Calculated properties

crystal	symmetry	case	theory	remark	result
N6Sr3UY2	C2/m, No. 12	-	r2SCAN meta-GGA	-	ΔE_hull 0.0 meV per atom; cohesive energy E_c 5.51 eV per atom; calculated density 6.53 g cm⁻³; E_form (SOC) -1.541 eV per atom
Na2O (disodium oxide)	Pnma, No. 62	-	GGA-PBEsol	-	calculated electronic band gap 1.88 eV
antiperovskite BiNSr3	-	Bi vacancy	r2SCAN+rVV10 with HSE06 band edges	further charges may be stable	double donor level (+2/+1) above E_v 0.18 eV; double donor level (+2/+1) below E_c 0.74 eV; donor level (+1/0) above E_v 0.92 eV; donor ionization energy (+1/0) 0.01 eV
BrLaRh	R-3m, No. 166	-	r2SCAN+rVV10	-	onset of interband transitions 0.76 eV; −Re(ε)/Im(ε) at a wavelength of 633 nm 0.00; fraction of incident sunlight absorbed by an opaque specimen 55 %; width of the hyperbolic frequency range 0.00 eV; average interband contribution to Im(ε) in the 800–2500 nm range 5.5
F7SnTl	P21/c, No. 14	-	r2SCAN meta-GGA	-	Tl 6s electron count per atom (filled states) 0.6; normalized first moment of the occupied Tl 6s projected density of states about the VBM -4.56 eV; Tl 6p electron count per atom (filled states) 0.5; normalized first moment of the occupied Tl 6p projected density of states about the VBM -2.48 eV; Sn 5s electron count per atom (filled states) 0.5; normalized first moment of the occupied Sn 5s projected density of states about the VBM -5.30 eV
Ca2Pd4SnSb3	P-4m2	-	r2SCAN meta-GGA	-	ε_1 at 633 nm -6.8; Im(ε) at 633 nm 7.8
HfTcCoSn	F-43m	-	r2SCAN meta-GGA	-	V/N 16.0 Å3/atom
AgCl6NaPu	P-31c, No. 163	-	r2SCAN+rVV10	-	size of the spin moment per plutonium atom with spin-orbit interaction included 3.70 μB; net spin magnetic moment including spin–orbit interaction 3.84 μB per formula unit
P_Si substitutional impurity at the Er3Si5(11-21)∥Si(001) interface	-	1.69×10¹⁴ per cm²	r2SCAN meta-GGA	a lone dopant may differ; an idealized interface; this method failed its lab check	E(Si site, interior of Si) − E(main interface site) 1.34 eV; ΔE (substituting for Si in Si atomic layer 7, with respect to the main interfacial site) 1.23 eV; energy at the substitutional site in the third Si atomic layer relative to the main interface site 0.85 eV; relative energy when substituting for Si in the first Si atomic layer (main interface site = 0) 0.49 eV; relative energy of the interface interstitial (main interface site as zero) 0.09 eV; relative energy E_rel at the silicon site in the 1st atomic plane of Er3Si5 (main interface site taken as zero) 0.00 eV
Rb2NaRhI4Br2	C2/m	-	DFT-LDA	doubtful	average ε_∞ 4.702; mean long-wavelength refractive index 2.168
Y2CuTiS5	Cmc21	-	r2SCAN meta-GGA	-	C11 178 GPa; C12 52.4 GPa; C13 58.9 GPa; C22 150 GPa; C23 60.8 GPa; C33 143 GPa
Ga6Mn5 (010)	Immm, No. 71	9.2 Å film	r2SCAN meta-GGA	-	net spin moment 1.63 μ_B/atom